Calculated properties

With HSE06, we obtain for CaEuU2O8 (R-3m) a calculated Eg (one spin channel) of 4.46 eV.
With HSE06, we obtain for RbPdPu₂S₄ (Cmcm) a calculated Eg (one spin channel) of 2.22 eV.